Simulation summary

Calculations on CaTaO₂N(110) surface (space group Pmc2₁) (terminated by O (out of Ca₂ON), with Ta, ON, Ca₂N (out of Ca₂ON) and O beneath) with r2SCAN yield a specific surface energy of 1.67 J/m2. With r2SCAN, we obtain for the V-Fe-Pt compound VFe₂Pt₆ (space group Fmmm) a magnetic moment of 0.66 μB/atom. Calculations on C₁₅H₉BrN₂O (space group P-1) with r2SCAN+rVV10 yield a ΔE_f of 0.03 eV atom⁻¹. Calculations on a V_Nd center in PbFCl-type NdSF (in the growth that favours it most) with r2SCAN with HSE06 band edges (remark: further charges may be stable) yield a formation energy (E_F = E_g/2) of 2.87 eV.